Calculated properties

r²SCAN gives intermetallic Zr3NiPt2Al3 in #189 an energy above hull of 0.0 meV/atom, a cohesive energy of 5.86 eV/atom, a states at Fermi level of 0.24 per eV per atom, an unenhanced Sommerfeld coefficient of 4.95 mJ/(mol K²), a density of 8.65 g/cm³ and a formation energy with spin-orbit coupling of -0.987 eV/atom.
r²SCAN predicts that Sc5Ge2Sb in I4/mcm has an energy above hull of 51 meV/atom, a cohesive energy of 4.70 eV/atom, a states at Fermi level of 0.67 per eV per atom, an unenhanced Sommerfeld coefficient of 12.56 mJ/(mol K²), a density of 4.81 g/cm³ and a formation energy with spin-orbit coupling of -0.890 eV/atom.
r²SCAN predicts that Ba2AuIn3Ga4 in P-4m2 has an energy above hull of 62 meV/atom, a cohesive energy of 3.11 eV/atom, a states at Fermi level of 0.33 per eV per atom, an unenhanced Sommerfeld coefficient of 7.9 mJ/(mol K²), a density of 7.18 g/cm³ and a formation energy with spin-orbit coupling of -0.507 eV/atom.
r2SCAN, harmonic, at constant volume predicts that Ca2Sb2O7 in Fd-3m has a harmonic heat capacity at 298 K by r2SCAN of 207 J/(mol K).
PET-OMAD-S (machine-learned potential) predicts that the scandium yttrium nitride Sc3Y2N5 in #71 has a lowest optical phonon at the zone centre (negative if imaginary) of 135.8 cm⁻¹, a mean linear thermal expansion coefficient at 300 K of 9.217 10⁻⁶/K, a mean Grüneisen parameter at 300 K of 1.888, a heat capacity at constant pressure at 300 K of 201.5 J/(mol K) and an entropy at 298.15 K of 184.6 J/(mol K).
r²SCAN gives Zr3N2 in Immm an energy above hull of 9 meV/atom, a cohesive energy of 6.93 eV/atom, a states at Fermi level of 0.39 per eV per atom, an unenhanced Sommerfeld coefficient of 4.60 mJ/(mol K²) and a density of 6.84 g/cm³.
r2SCAN+rVV10 predicts that a-Ge0.19Te0.26Se0.55 (remark: a learned potential made the glass) has a vibrational entropy at 300 K of 5.27 k_B per atom and a zero-point energy of 24.7 meV/atom.
PBEsol+DMFT gives a (10-10)-oriented surface of intermetallic Mg2RuGa in #194 (3.7 Å film) an electronic heat capacity coefficient γ of 4.344 mJ/(mol K²).